{"compound": "Cr2ZnSrO8", "space_group": "R-3, no. 148", "method": "r2SCAN meta-GGA", "volume of the conventional unit cell (hexagonal axes, 36 atoms) [Å³]": 447.8}
{"compound": "L12 Pt3Ni", "space_group": "Pm-3m, no. 221", "method": "DFT (PBEsol)", "volume of the conventional unit cell [Å³]": 55.86, "number of atoms in the cell": 4}
{"compound": "perovskite Ni3MgC", "method": "r2SCAN meta-GGA", "volume of the conventional unit cell [Å³]": 54.15, "number of atoms in the cell": 5, "volume per atom [Å³]": 10.83}
{"compound": "Sn4PbSe5", "space_group": "R-3m, no. 166", "method": "vdW-DF2", "volume of the conventional unit cell (hexagonal axes) [Å³]": 944.6, "number of formula units Z": 3}
{"compound": "TlTa7Mo2N10", "space_group": "P-6m2", "method": "r2SCAN+rVV10", "volume of the conventional unit cell (20 atoms) [Å³]": 223.8}
{"compound": "CoCu2Cl6", "space_group": "Pnnm, no. 58", "method": "r2SCAN+rVV10", "volume of the conventional unit cell (18 atoms) [Å³]": 367.0, "volume per atom [Å³]": 20.39}
{"compound": "irarsite (IrAsS)", "space_group": "P213", "method": "r2SCAN meta-GGA", "volume of the conventional unit cell [Å³]": 196.2, "number of atoms in the cell": 12}
{"compound": "LiVOF3", "space_group": "P21", "method": "r2SCAN+U", "volume of the conventional unit cell [Å³]": 139.3, "number of formula units Z": 2}